crystal & space group & system & method & result \\
\hline
MgAl$_3$SiO$_6$(BO$_3$) & Pnma, No. 62 & - & HSE & theoretical least direct gap 6.75 eV; theoretical band gap with spin-orbit coupling 6.75 eV \\
Lu2Ta2W3Re2 & I4/mmm & - & r2SCAN+rVV10 & magnetic moment 0.0 μB per atom \\
Y$_3$AlGe$_3$ & Cmcm, No. 63 & - & r²SCAN & formation energy -0.9 eV per atom \\
CsHS$_2$O$_7$ & P-1, No. 2 & (01-1) surface & r2SCAN+rVV10 & surface energy 0.2 J/m² \\